Simulation summary

Task: estimate the HSE06 result for K₄TiS₄ in P4₂/nmc, no. 137.
Answer: theoretical E_gap 3.74 eV

Task: estimate the HSE06 result for BaSn₂O₃ in Imma, no. 74.
Answer: theoretical direct band gap 1.45 eV, theoretical band gap in the presence of spin-orbit coupling 1.28 eV and theoretical min. direct gap (incl. SOC) 1.45 eV

Q: What does r2SCAN+rVV10 give for Rb₂Zn₅Sb₄ in Cmcm, no. 63?
A: The B/G ratio is 1.69, the longitudinal elastic wave velocity (vl) is 3.55 km s⁻¹, the shear wave velocity is 2.04 km s⁻¹, the vm is 2.27 km s⁻¹, the Debye temperature is 227 K and the minimum lattice thermal conductivity is 0.48 W/m·K.

Task: estimate the HSE06 result for the (010) surface of BaMg2Ti2O7 in Imm2 (ending in BaO over TiO2, from the bulk band edges).
Answer: surface IP 4.07 eV

Task: estimate the r2SCAN result for BaIn₂Sn₂ in I4/mmm, no. 139 (remark: elastically unstable).
Answer: ρ 6.26 g/cc

Q: What does r2SCAN give for SrNi₂S₄ in P2₁/m, no. 11?
A: The zz component of the Sr electric-field-gradient tensor in its principal axis system is -2.63 ×10²¹ V/m², the ηQ(Sr) is 0.11, the magnitude of CQ(Sr) is 19.4 MHz and the highest Sr NQR frequency is 3.23 MHz.

Q: What does PBEsol give for InSnBi in Pnma, no. 62 (+1% (010) biaxial strain)?
A: The near-Fermi-level density of states (DOS, window half-width ≈ 0.4 eV) is 0.499 states/eV per atom.

Task: estimate the r2SCAN result for CaMn₂As₂ in P3̄m1, no. 164.
Answer: phonon free energy Fph(50 K) 30 meV/atom, phonon free energy Fph(100 K) 26 meV/atom, phonon free energy Fph(200 K) 8 meV/atom, phonon free energy Fph(298 K) -21 meV/atom, phonon free energy Fph(600 K) -155 meV/atom and phonon free energy Fph(1000 K) -392 meV/atom